Computed values

Na2In(CO3)(PO4) (space group P21/m) by r2SCAN => DOS effective mass md* of the conduction band 0.64 mₑ, electron effective density of states (Nc) at 300 K 1.3e+19 per cm³, energy offset of the second conduction band from the first 1.24 eV, hole effective mass 27 mₑ, hole DOS effective mass 23 mₑ, valence-band effective DOS at 300 K 2.8e+21 per cm³
cubic CuSc5Se8 (space group F-43m, No. 216) by r2SCAN => mass-specific isochoric heat capacity at 298 K 0.358 J g⁻¹ K⁻¹
hafnon (HfSiO4), oxygen–hafnium divacancy by r2SCAN => E_bind (positive if bound) for V_Hf′′ + V_O^•• -> (V_Hf-V_O)^× 2.94 eV
monazite-type SrSeO4, sodium-for-strontium substitution by r2SCAN with HSE06 band edges => PL FWHM (300 K, electron capture, initial charge 0) 0.75 eV